Q: What does r²SCAN+rVV10 give for monoclinic Au2 Ca6 N1 S1 (#14)?
A: The energy above hull is 100 meV/atom, the cohesive energy is 3.91 eV/atom, the states at Fermi level is 0.63 per eV per atom, the unenhanced Sommerfeld coefficient is 14.8 mJ/(mol K²), the density is 4.56 g/cm³ and the formation energy with spin-orbit coupling is -1.041 eV/atom.

Q: What does r²SCAN give for orthorhombic Hf2 N2 Sc1 (#71)?
A: The energy above hull is 128 meV/atom, the cohesive energy is 6.86 eV/atom, the states at Fermi level is 0.46 per eV per atom, the unenhanced Sommerfeld coefficient is 5.40 mJ/(mol K²), the density is 10.17 g/cm³ and the formation energy with spin-orbit coupling is -1.590 eV/atom.

Task: estimate the r²SCAN result for Mg8RuIn2 (Immm).
Answer: energy above hull 38 meV/atom, cohesive energy 2.33 eV/atom, states at Fermi level 0.40 per eV per atom, unenhanced Sommerfeld coefficient 10.3 mJ/(mol K²) and density 3.75 g/cm³

Q: What does r²SCAN give for tetragonal Ac1 Pt2 Si2 (#129)?
A: The energy above hull is 0.0 meV/atom, the cohesive energy is 5.95 eV/atom, the states at Fermi level is 0.51 per eV per atom, the unenhanced Sommerfeld coefficient is 5.95 mJ/(mol K²), the density is 11.64 g/cm³ and the formation energy with spin-orbit coupling is -1.097 eV/atom.

Task: estimate the r²SCAN result for tetragonal Ba1 Y2 Zn3 (#123).
Answer: energy above hull 68 meV/atom, cohesive energy 2.74 eV/atom, states at Fermi level 0.75 per eV per atom, unenhanced Sommerfeld coefficient 10.56 mJ/(mol K²) and density 5.52 g/cm³

Q: What does r²SCAN give for SnNb3S6 (P6322)?
A: The energy above hull is 0.0 meV/atom, the cohesive energy is 5.21 eV/atom, the states at Fermi level is 0.29 per eV per atom, the unenhanced Sommerfeld coefficient is 6.9 mJ/(mol K²), the density is 4.60 g/cm³ and the formation energy with spin-orbit coupling is -1.179 eV/atom.
Experimentally, SnNb3S6 (hexagonal, Sn-intercalated NbS2) has a density of 4.707 g/cm³ (calculated from X-ray cell).

Q: What does r²SCAN give for tetragonal Ag1 Al3 Ba2 Zn4 (#115)?
A: The energy above hull is 59 meV/atom, the cohesive energy is 2.59 eV/atom, the states at Fermi level is 0.40 per eV per atom, the unenhanced Sommerfeld coefficient is 9.5 mJ/(mol K²) and the density is 5.29 g/cm³.

Q: What does r²SCAN give for rhombohedral N4 Ti1 Zr3 (#166)?
A: The energy above hull is 48 meV/atom, the cohesive energy is 7.02 eV/atom, the states at Fermi level is 0.34 per eV per atom, the unenhanced Sommerfeld coefficient is 6.40 mJ/(mol K²) and the density is 6.86 g/cm³.

Q: What does r²SCAN give for tetragonal Mo1 Ni9 Si2 (#123)?
A: The energy above hull is 50 meV/atom, the cohesive energy is 5.00 eV/atom, the states at Fermi level is 0.70 per eV per atom, the unenhanced Sommerfeld coefficient is 19.9 mJ/(mol K²) and the density is 8.70 g/cm³.

Q: What does r²SCAN give for Y4AuAl3 (P4/mmm)?
A: The energy above hull is 57 meV/atom, the cohesive energy is 4.38 eV/atom, the states at Fermi level is 0.52 per eV per atom, the unenhanced Sommerfeld coefficient is 9.92 mJ/(mol K²), the density is 5.61 g/cm³ and the formation energy with spin-orbit coupling is -0.553 eV/atom.

Task: estimate the r²SCAN result for monoclinic Nb2 Ta9 (#12).
Answer: energy above hull 9 meV/atom, cohesive energy 7.68 eV/atom, states at Fermi level 1.26 per eV per atom, unenhanced Sommerfeld coefficient 32.6 mJ/(mol K²), density 15.18 g/cm³ and formation energy with spin-orbit coupling 0.000 eV/atom

Task: estimate the r²SCAN+rVV10 result for monoclinic Cr2 Sc1 Te4 (#12).
Answer: energy above hull 31 meV/atom, cohesive energy 3.87 eV/atom, states at Fermi level 0.36 per eV per atom, unenhanced Sommerfeld coefficient 5.95 mJ/(mol K²), density 5.96 g/cm³ and formation energy with spin-orbit coupling -0.761 eV/atom